Simulation summary

[r²SCAN] Ag2ZnRuO4 in C2/m: cell volume V = 1220 Å³, number of atoms in the cell = 96